Task: estimate the r2SCAN result for Pt6FeIr (P-3m1).
Answer: volume of the unit cell 239.7 Å³, number of formula units Z 2 and volume per atom 14.98 Å³

Task: estimate the r2SCAN+rVV10 result for BaP3 (C2/m, no. 12).
Answer: volume of the unit cell (16 atoms) 418.1 Å³ and volume per atom 26.13 Å³

Q: What does GFN1-xTB (tight binding) give for SnSi3 (P-4m2, no. 115)?
A: The volume of the unit cell (4 atoms) is 96.38 Å³.

Task: estimate the PET-OMat-S (machine-learned potential) result for CdZnO2 (Cmc21, no. 36).
Answer: volume of the unit cell 217.3 Å³ and number of atoms in the cell 16

Task: estimate the r2SCAN result for Mn3FeGe2 (Amm2, no. 38).
Answer: volume of the unit cell 166.4 Å³ and number of atoms in the cell 12

Task: estimate the HSE06 result for RbNaBi2Ti4O12 (Amm2, no. 38).
Answer: volume of the unit cell 539.1 Å³ and number of formula units Z 2

Task: estimate the PET-OMat-S (machine-learned potential) result for tetragonal ZrOS (P4/nmm, no. 129).
Answer: volume of the unit cell (Z = 2) 83.66 Å³ and volume per atom 13.94 Å³

Q: What does PET-OMAD-S (machine-learned potential) give for Ag2AuCl3 (P-3m1)?
A: The volume of the unit cell is 121.2 Å³ and the number of formula units Z is 1.

Q: What does PBEsol give for CsRbAgSbI6 (P4mm, no. 99)?
A: The volume of the unit cell (10 atoms) is 418.3 Å³.

Task: estimate the r2SCAN result for NiZn2 (Cmm2).
Answer: volume of the unit cell 590.4 Å³ and number of formula units Z 16

Task: estimate the r2SCAN result for LiUNbO6 (P21/c, no. 14).
Answer: volume of the unit cell 489.2 Å³ and number of formula units Z 4

Task: estimate the vdW-DF result for PbHg3Te4 (Amm2, no. 38).
Answer: volume of the unit cell 681.4 Å³ and number of formula units Z 2